Simulation summary

C<sub>3</sub>H<sub>11</sub>N<sub>11</sub>O<sub>3</sub> (P-1, no. 2)
functional: r²SCAN+rVV10
electron DOS effective mass: 13 m₀
300 K effective density of conduction-band states N<sub>C</sub>: 1.2e+21 cm⁻³
energy separation to the next conduction band: 0.04 eV
effective mass of holes: 3.8 m₀
density-of-states mass m<sub>d</sub>* for holes: 3.7 m₀
VB effective density of states at room temperature: 1.8e+20 cm⁻³